Computed values

We ran r2SCAN on TiTaVIr [F-43m, #216] and found that its optical dielectric constant (real part, 633 nm) is 4.0 and its ε_2 at 633 nm is 33.
When V3Co3Ga2 [Pn-3m, #224] is calculated with r2SCAN, the optical dielectric constant (real part, 633 nm) is 13 and the ε_2 at 633 nm is 45.